Calculated properties

orthorhombic cesium sodium fluoride CsNa2F3(010) (Immm), 11.4 Å thick film by r2SCAN+SOC -> E_surf 0.34 J/m²
tetragonal zinc antimonide ZnSb2(105) (I4_1/amd) by r²SCAN -> E_surf 0.47 J/m²
triclinic C8H9CoNO6(010) (P-1), H termination above H, O and H by r2SCAN+rVV10 -> E_surf 0.24 J/m²
AlB2-type scandium diboride(10-11), 17.1 Å thick film by HSE (remark: doubtful: it includes the strain energy of another functional's geometry) -> E_surf 2.54 J/m²
orthorhombic TaRu2 intermetallic (Pnma), (100) slab by r²SCAN -> E_surf 3.00 J/m²
tetragonal lanthanum platinum boride La7Pt20B8(001) (I4/mmm) by r²SCAN -> E_surf 1.28 J/m²
monoclinic In2GaP2As(010) (Cm), 8.2 Å thick film by GGA-PBEsol -> E_surf 0.64 J/m²
perovskite CaNbO3(001), 8.2 Å thick film by GGA-PBEsol -> E_surf 1.35 J/m²
tetragonal RuIn3 intermetallic (P4_2/mnm), (111) slab, a half-occupied layer of In termination above In by r²SCAN -> E_surf 1.09 J/m²
delafossite AgScO2 (R-3m), (11-20) surface, ending in AgScO2 over AgScO2 by r²SCAN -> E_surf 1.17 J/m²
cubic gallium tin sulfide Ga4SnS4(111) (Pa-3) by r²SCAN -> E_surf 0.58 J/m²
hexagonal K3As (tripotassium arsenide) (P6_3/mmc), (10-11) slab, K termination above 2 K by r2SCAN+rVV10 -> E_surf 0.32 J/m²